Crystal & Space group & Case & Functional & Remark & Result \\
\hline
Ca3BiAs & Pmmn & holes & r²SCAN+SOC & The undoped crystal's own electrons and holes change the coefficient by 10 μV/K or more up to 10¹⁹ per cm³ at 900 K, and the second set's often at heavier doping and lower temperature too. Those values, of which some even have their sign reversed, hang on the gap, and on giving electrons and holes the same relaxation time. r2SCAN usually makes a gap too narrow. HSE06 gives these bands a gap of 0.90 eV & thermopower at 600 K for a doping level of 1e+18 cm⁻³ 569 μV K⁻¹; thermopower at 600 K for a doping level of 1e+19 cm⁻³ 381 μV K⁻¹; thermopower at 600 K for a doping level of 1e+20 cm⁻³ 190 μV K⁻¹; thermopower at 600 K for a doping level of 1e+21 cm⁻³ 73 μV K⁻¹ \\
SrAs$_{2}$O$_{6}$ & P$\bar{3}$1m & arsenic-site vacancy & r²SCAN with HSE06 band edges & - & E$_{CBM}$ - E(+/0) 4.19 eV; E(0/−) - E$_{VBM}$ 2.59 eV; E$_{CBM}$ - E(0/−) 3.00 eV \\
Cs3Se6Sr2U & #12 & - & r²SCAN+rVV10 & - & mean Cs Bader volume 38.8 Å3; mean Sr Bader volume 19.9 Å3; mean U Bader volume 20.0 Å3; mean Se Bader volume 40.2 Å3 \\
film of hexagonal NiSb (10$\bar{1}$0) on body-centered cubic W (100), lattice match 2 & - & - & r²SCAN+rVV10 & - & separation work 3.33 J/m^2; shortest interfacial contact distance 2.57 Å; ΔΦ (NiSb relative to W) 0.345 eV \\